First-principles data

(010) La₂UTc₂ surface [C2/c] by r2SCAN+rVV10 → E_vac − EF 3.08 eV